We ran r²SCAN on KIr4ZnP4 in I-4m2 and found that its magnetic moment is 0.00 μB per formula unit.